DFT results

compound, space group, theory, result
Mn4NiPt5, Pmmm, r2SCAN meta-GGA, field gradient Vzz (Ni) 7.78 ×10²¹ V/m²; field gradient's asymmetry (Ni) 0.86; quadrupole coupling size (Ni) 30.5 MHz; highest NQR line (Ni) 17.0 MHz
HfZr₂Ru₅B₂, P4/mbm, r2SCAN meta-GGA, field gradient Vzz (Hf) -3.40 ×10²¹ V/m²; field gradient's asymmetry (Hf) 0.00; quadrupole coupling size (Hf) 277 MHz; highest NQR line (Hf) 59.3 MHz; field gradient Vzz (Zr) 4.94 ×10²¹ V/m²; field gradient's asymmetry (Zr) 0.28
Ni2In-type calcium fluoride, P6₃/mmc, r2SCAN meta-GGA, field gradient Vzz (Ca) 5.85 ×10²¹ V/m²; field gradient's asymmetry (Ca) 0.00; quadrupole coupling size (Ca) 5.77 MHz; highest NQR line (Ca) 1.24 MHz
BaB₄Se₇, Pmn2₁, r2SCAN meta-GGA, field gradient Vzz (Ba) 2.01 ×10²¹ V/m²; field gradient's asymmetry (Ba) 0.18; quadrupole coupling size (Ba) 11.5 MHz; highest NQR line (Ba) 5.77 MHz
Tl₅GaS₄, Pmmn, r2SCAN+rVV10, field gradient Vzz (Ga) -2.63 ×10²¹ V/m²; field gradient's asymmetry (Ga) 0.40; quadrupole coupling size (Ga) 10.9 MHz; highest NQR line (Ga) 5.57 MHz
Cs₂LaU₃O₁₂, R3̄m, r2SCAN meta-GGA, field gradient Vzz (Cs) 0.02 ×10²¹ V/m²; field gradient Vzz (La) 11.2 ×10²¹ V/m²; field gradient's asymmetry (La) 0.00; quadrupole coupling size (La) 56.0 MHz; highest NQR line (La) 12.0 MHz
Ag₂Au₈Al₃, Cmmm, r2SCAN meta-GGA, field gradient Vzz (Ag) -6.23 ×10²¹ V/m²; field gradient's asymmetry (Ag) 0.23
BaCaZn2Ga2, P-3m1, r2SCAN meta-GGA, field gradient Vzz (Ba) -6.17 ×10²¹ V/m²; field gradient's asymmetry (Ba) 0.00; quadrupole coupling size (Ba) 35.2 MHz; highest NQR line (Ba) 17.6 MHz; field gradient Vzz (Ca) 1.26 ×10²¹ V/m²; field gradient's asymmetry (Ca) 0.00
NdCr₂Si₂, I4/mmm, r2SCAN meta-GGA, field gradient Vzz (Cr) 1.32 ×10²¹ V/m²; field gradient's asymmetry (Cr) 0.00; quadrupole coupling size (Cr) 4.79 MHz; highest NQR line (Cr) 2.40 MHz; field gradient Vzz (Si) 2.46 ×10²¹ V/m²; field gradient's asymmetry (Si) 0.00
Ni₃Sb(PO₄)₄, Pm, r2SCAN+U, field gradient Vzz (Sb) 10.1 ×10²¹ V/m²; field gradient's asymmetry (Sb) 0.66; quadrupole coupling size (Sb) 132 MHz; highest NQR line (Sb) 37.1 MHz
RbAgMoO₄, P2₁/m, r2SCAN meta-GGA, field gradient Vzz (Mo) 2.15 ×10²¹ V/m²; field gradient's asymmetry (Mo) 0.98; quadrupole coupling size (Mo) 1.15 MHz; highest NQR line (Mo) 0.304 MHz
NiPd₆Zn, P4/mmm, r2SCAN meta-GGA, field gradient Vzz (Ni) 7.57 ×10²¹ V/m²; field gradient's asymmetry (Ni) 0.00; quadrupole coupling size (Ni) 29.6 MHz; highest NQR line (Ni) 14.8 MHz; field gradient Vzz (Zn) 0.02 ×10²¹ V/m²
Ta₅Si₃B, P6₃/mcm, r2SCAN meta-GGA, field gradient Vzz (Si) 3.68 ×10²¹ V/m²; field gradient's asymmetry (Si) 0.73; field gradient Vzz (B) 0.68 ×10²¹ V/m²; field gradient's asymmetry (B) 0.00; quadrupole coupling size (B) 0.671 MHz; highest NQR line (B) 0.336 MHz
Sr2Ca5Mg, I4/mmm, r2SCAN meta-GGA, field gradient Vzz (Sr) -1.82 ×10²¹ V/m²; field gradient's asymmetry (Sr) 0.00; quadrupole coupling size (Sr) 13.4 MHz; highest NQR line (Sr) 2.23 MHz
ZrTi2PdO, I4/mcm, r2SCAN meta-GGA, field gradient Vzz (Zr) 3.50 ×10²¹ V/m²; field gradient's asymmetry (Zr) 0.00; quadrupole coupling size (Zr) 14.9 MHz; highest NQR line (Zr) 4.47 MHz; field gradient Vzz (Ti) 1.70 ×10²¹ V/m²; field gradient's asymmetry (Ti) 0.42
La3CoAlS7, P63, r2SCAN meta-GGA, field gradient Vzz (La) -10.4 ×10²¹ V/m²; field gradient's asymmetry (La) 0.99; quadrupole coupling size (La) 51.9 MHz; highest NQR line (La) 9.95 MHz; field gradient Vzz (Co) 10.8 ×10²¹ V/m²; field gradient's asymmetry (Co) 0.00
Cs₃As₅O₉, P31m, r2SCAN meta-GGA, field gradient Vzz (Cs) 1.02 ×10²¹ V/m²; field gradient's asymmetry (Cs) 0.55; quadrupole coupling size (Cs) 0.084 MHz; highest NQR line (Cs) 0.017 MHz
AgCu2F4, C2/c, r2SCAN+U, field gradient Vzz (Ag) 6.95 ×10²¹ V/m²; field gradient's asymmetry (Ag) 0.65
Ag₂HfF₈, P3̄m1, r2SCAN meta-GGA, field gradient Vzz (Ag) 25.3 ×10²¹ V/m²; field gradient's asymmetry (Ag) 0.00; field gradient Vzz (Hf) 22.9 ×10²¹ V/m²; field gradient's asymmetry (Hf) 0.00; quadrupole coupling size (Hf) 1863 MHz; highest NQR line (Hf) 399 MHz
CsErSe2, R-3m, r2SCAN+rVV10, field gradient Vzz (Cs) -16.0 ×10²¹ V/m²; field gradient's asymmetry (Cs) 0.00; quadrupole coupling size (Cs) 1.33 MHz; highest NQR line (Cs) 0.284 MHz; field gradient Vzz (Se) -0.63 ×10²¹ V/m²; field gradient's asymmetry (Se) 0.00
Zr2MnPt, P4/mmm, r2SCAN meta-GGA, field gradient Vzz (Zr) -0.10 ×10²¹ V/m²; field gradient's asymmetry (Zr) 0.00; quadrupole coupling size (Zr) 0.431 MHz; highest NQR line (Zr) 0.129 MHz; field gradient Vzz (Mn) 1.69 ×10²¹ V/m²; field gradient's asymmetry (Mn) 0.00
RbBe₂VF₈, R3̄, r2SCAN+U, field gradient Vzz (Rb) 6.50 ×10²¹ V/m²; field gradient's asymmetry (Rb) 0.00; quadrupole coupling size (Rb) 21.0 MHz; highest NQR line (Rb) 10.5 MHz; field gradient Vzz (Be) -0.41 ×10²¹ V/m²; field gradient's asymmetry (Be) 0.00
SrAu₄Ga₄, P4₂/nmc, r2SCAN meta-GGA, field gradient Vzz (Sr) -4.19 ×10²¹ V/m²; field gradient's asymmetry (Sr) 0.00; quadrupole coupling size (Sr) 30.9 MHz; highest NQR line (Sr) 5.15 MHz; field gradient Vzz (Ga) 2.16 ×10²¹ V/m²; field gradient's asymmetry (Ga) 0.38
DyMoB₄, Pbam, r2SCAN meta-GGA, field gradient Vzz (Mo) -2.91 ×10²¹ V/m²; field gradient's asymmetry (Mo) 0.39; quadrupole coupling size (Mo) 1.55 MHz; highest NQR line (Mo) 0.451 MHz